DFT results

Task: estimate the r²SCAN+U+rVV10 result for Bi3NiO6 (P-1).
Answer: unit-cell volume (40 atoms) 588.4 Å³

Task: estimate the PET-OMAD-S (machine-learned potential) result for Mg4Sn3 (Immm).
Answer: unit-cell volume 319.9 Å³ and number of formula units Z 2

Q: What does r²SCAN+D4 give for Cl3F (#36)?
A: The unit-cell volume (Z = 4) is 380.6 Å³ and the volume per atom is 23.79 Å³.

Q: What does optPBE-vdW give for Sc4RuCo (P4/mmm)?
A: The unit-cell volume (6 atoms) is 117.2 Å³.

Q: What does r²SCAN+rVV10 give for Ni2Se2BrCl (#25)?
A: The unit-cell volume is 120.7 Å³ and the number of formula units Z is 1.

Q: What does PET-OMAD-S (machine-learned potential) give for Cu2HgSnSe2Te2 (Fmm2)?
A: The unit-cell volume is 857.4 Å³ and the number of formula units Z is 4.

Q: What does r²SCAN+rVV10 give for MgGe2Te3 (#164)?
A: The unit-cell volume (Z = 1) is 158.4 Å³.

Task: estimate the DFT (PBEsol) result for PtVGeSi (#6).
Answer: unit-cell volume (Z = 2) 118.3 Å³ and volume per atom 14.79 Å³